Calculated properties

At the r2SCAN+rVV10 level, Ba$_{7}$Cu$_{2}$Bi (P3m1) shows a unit-cell volume (10 atoms) of 513.8 Å³.